Computed values

With r2SCAN+rVV10, we obtain for CaLa<sub>2</sub>N in R-3m a unit-cell volume (hexagonal axes, 12 atoms) of 360.6 Å³. With vdW-DF-cx, we obtain for Pb<sub>2</sub>Ta<sub>3</sub>S<sub>6</sub> in R3m a unit-cell volume (hexagonal axes, Z = 3) of 680.5 Å³. With DFT-r2SCAN, we obtain for V<sub>3</sub>CdN<sub>2</sub> in P6<sub>3</sub>/mmc a unit-cell volume of 136.7 Å³ and a number of atoms in the cell of 12. With r2SCAN+rVV10, we obtain for LiBaYTe<sub>3</sub> in Cmcm a unit-cell volume of 771.1 Å³ and a number of atoms in the cell of 24. With DFT-r2SCAN, we obtain for Mo<sub>2</sub>RhNi in Pmmm a unit-cell volume of 54.98 Å³ and a number of formula units Z of 1. Calculations on Ti<sub>3</sub>O<sub>3</sub>N<sub>2</sub> in Cmcm with DFT-r2SCAN yield a unit-cell volume of 365.4 Å³, a number of atoms in the cell of 32 and a volume per atom of 11.42 Å³. Calculations on PdCoGe in P4/nmm with DFT-PBEsol yield a unit-cell volume of 79.33 Å³ and a number of atoms in the cell of 6. With DFT-r2SCAN, we obtain for Li15Cu8Si8 in R3m a unit-cell volume (hexagonal axes) of 1136 Å³ and a number of atoms in the cell of 93. With DFT-PBE, we obtain for Zr<sub>2</sub>TiMoSi<sub>4</sub> in Pm a unit-cell volume (Z = 1) of 129.3 Å³. Calculations on KNaBa<sub>2</sub>Br<sub>6</sub> in R3 with optPBE-vdW yield a unit-cell volume (hexagonal axes) of 1196 Å³ and a number of atoms in the cell of 30. Calculations on Ga7AlBi8 in P-4m2, #115 with DFT-PBEsol yield a unit-cell volume of 508.7 Å³, a number of formula units Z of 1 and a volume per atom of 31.79 Å³. Calculations on CsAgBr<sub>2</sub> in R-3m with TM yield a unit-cell volume (hexagonal axes, Z = 3) of 391.5 Å³ and a volume per atom of 32.62 Å³. Calculations on Ca2CdO2Cl2 in C2/m with DFT-r2SCAN yield a unit-cell volume (Z = 2) of 279.2 Å³. With DFT-PBEsol, we obtain for Au2Pd in I4/mmm a unit-cell volume (6 atoms) of 97.59 Å³. Calculations on CrMo3Fe16Rh4 in P-43m with DFT-r2SCAN (remark: doubtful) yield a unit-cell volume of 305.9 Å³, a number of atoms in the cell of 24 and a volume per atom of 12.75 Å³. Calculations on CaGe$_{2}$Y in Amm2, #38 with DFT-r2SCAN yield a unit-cell volume (Z = 2) of 187.5 Å³.